Task: estimate the rVV10 result for C20Cl14N4 (P-1) (at 3 GPa).
Answer: volume per atom 15 A^3/atom

Task: estimate the MACE-MPA-0 (machine-learned potential) result for NaMg2GaO4 (I-42m).
Answer: volume per atom 13 A^3/atom